crystal; symmetry; functional; ER of the wire-grid polarizer (WGP) at 365 nm [dB]; wire-grid transmission for the passed polarisation at 365 nm [%]
AlLiSb₂Sr; P3m1, no. 156; Meep, on r²SCAN with the gap of HSE06; 50.7; 59